[HSE06] rhombohedral RbNa₂Au₃Bi₂ (R-3m), neutral missing Rb atom, 32-atom cell, from the pure elements (remark: doubtful: it includes the strain energy of another functional's geometry): formation energy = 1.9 eV
[LDA] monoclinic PdAuAg₄ (C2/m), neutral missing Ag atom (next to 7 Ag, 2 Au and 3 Pd), 36-atom cell, from the pure elements (remark: doubtful: it includes the strain energy of another functional's geometry): formation energy = 1.6 eV
[PBEsol] orthorhombic Ca₂PtAu (Amm2), neutral antisite Ca on the Au sublattice, 24-atom cell, from the pure elements: formation energy = 2.2 eV
[r2SCAN] monoclinic Zn₄S₃Se (Cm), neutral missing Se atom (site 1 of 2), 32-atom cell, from the pure elements: formation energy = 3.6 eV
[r²SCAN+rVV10] hexagonal MoSeTe (P6₃mc), neutral missing Se atom, 24-atom cell, from the pure elements: formation energy = 3.5 eV
[PBEsol] PtPd5 (C2/m), neutral N interstitial, 36-atom cell, Pt-rich: formation energy = 1.4 eV
[MACE-MPA-0 (machine-learned potential)] Sc4O5 (I4/m), neutral H interstitial, 36-atom cell, Sc-rich: formation energy = 0.5 eV
[r2SCAN] monoclinic In₃PAsSb (Pm), neutral missing As atom (site 2 of 2), 24-atom cell, from the pure elements: formation energy = 2.6 eV
[HSE06] hexagonal ScZrSi (P-62m), neutral antisite Zr on the Si sublattice (next to 6 Sc and 3 Zr), 27-atom cell, from the pure elements (remark: doubtful: it includes the strain energy of another functional's geometry): formation energy = 3.8 eV
[PBEsol] tetragonal Ca₂RhIr₃Sn₄ (P-4m2), neutral missing Sn atom (site 1 of 3), 30-atom cell, from the pure elements: formation energy = 2.6 eV
[r2SCAN] Ba3MgFe2O9 (P-3m1), neutral Fe vacancy, 30-atom cell, from the pure elements (remark: doubtful): formation energy = 9.0 eV
[HSE06+D3(BJ)] monoclinic ZrSSe (P2/m), neutral missing S atom, 24-atom cell, from the pure elements (remark: doubtful: it includes the strain energy of another functional's geometry): formation energy = 4.1 eV
[r²SCAN+D4+SOC] Ga6Al2P5Sb3 (R3m), neutral Ga-on-Al antisite (site 2 of 2), 48-atom cell, from the pure elements (remark: doubtful: it includes the strain energy of another functional's geometry): formation energy = 0.1 eV